DFT results

When orthorhombic Ba$_2$TiSTe$_2$Se (Immm, no. 71) is calculated with PET-MAD-S 1.6 (machine-learned potential), the unit-cell volume (Z = 2) is 428.9 Å³ and the volume per atom is 30.63 Å³.

When orthorhombic La$_2$GeO$_2$S$_3$ (Pnma, no. 62) is calculated with DFT (r2SCAN), the unit-cell volume (32 atoms) is 632.6 Å³ and the volume per atom is 19.77 Å³.

We ran DFT (r2SCAN) on Na2AgAl4Si2 (P4/nmm) and found that its unit-cell volume is 358.7 Å³ and its number of atoms in the cell is 18.

We ran DFT (r2SCAN) on rhombohedral Y$_2$AgS (R$\bar{3}$m, no. 166) and found that its unit-cell volume (hexagonal axes, Z = 3) is 285.2 Å³.

When orthorhombic Cu$_2$Se$_3$ (Pmn2$_1$, no. 31) is calculated with r2SCAN+rVV10, the unit-cell volume is 193.3 Å³ and the number of atoms in the cell is 10.

When monoclinic Hf$_2$CN (C2/m, no. 12) is calculated with DFT (PBE), the unit-cell volume (16 atoms) is 195.0 Å³.

When cubic PbNbO$_3$ (Pm$\bar{3}$m, no. 221) is calculated with DFT (LDA), the unit-cell volume is 64.62 Å³ and the number of formula units Z is 1.

When trigonal HfTiMoC$_3$ (P$\bar{3}$m1, no. 164) is calculated with DFT (r2SCAN), the unit-cell volume (Z = 2) is 130.3 Å³ and the volume per atom is 10.86 Å³.

We ran r2SCAN+rVV10 on orthorhombic ZnFeAuSe$_3$ (P2$_1$2$_1$2, no. 18) and found that its unit-cell volume is 1637 Å³, its number of formula units Z is 12 and its volume per atom is 22.74 Å³.

When orthorhombic KNa$_2$P (Pmmn, no. 59) is calculated with hybrid DFT (HSE06), the unit-cell volume (8 atoms) is 224.7 Å³ and the volume per atom is 28.08 Å³.

When rock-salt indium(III) arsenide (Fm$\bar{3}$m, no. 225) is calculated with DFT (LDA), the unit-cell volume (Z = 4) is 176.5 Å³ and the volume per atom is 22.06 Å³.

When La2LuAlO6 (R3) is calculated with DFT (PBE), the unit-cell volume (hexagonal axes) is 426.9 Å³ and the number of atoms in the cell is 30.